First-principles data

1. Pt0.619Ir0.381S2 (P-3m1), random alloy: r2SCAN+rVV10 mixing energy -5.7 meV atom⁻¹, Ω (regular solution model) -0.073 eV per shared site, net magnetic spin moment μ$_{spin}$ 0.00 μB per atom, ρ$_{calc}$ 8.16 g cm⁻³, relative volume deviation from Vegard's law -3.2 %
2. CuGa$_{0.233}$Rh$_{0.767}$O$_{2}$ (R$\bar{3}$m, no. 166), random alloy: r2SCAN meta-GGA mixing energy -6.9 meV atom⁻¹, Ω (regular solution model) -0.153 eV per shared site, ρ$_{calc}$ 6.88 g cm⁻³, relative volume deviation from Vegard's law 0.1 %
3. Ti$_{0.476}$Hf$_{0.524}$Te$_{2}$ (P$\bar{3}$m1, no. 164), random alloy: r2SCAN+rVV10 mixing energy 10.7 meV atom⁻¹, Ω (regular solution model) 0.128 eV per shared site, ρ$_{calc}$ 7.06 g cm⁻³, relative volume deviation from Vegard's law 0.0 %
4. Y5Ge2Sn2 (Cmce), random alloy: r2SCAN meta-GGA (remark: The cell didn't keep the structure that is given, since it was strained by 5%, so its values are those of a distorted form) mixing energy 15.9 meV atom⁻¹, Ω (regular solution model) 0.143 eV per shared site, ρ$_{calc}$ 5.78 g cm⁻³, relative volume deviation from Vegard's law 0.2 %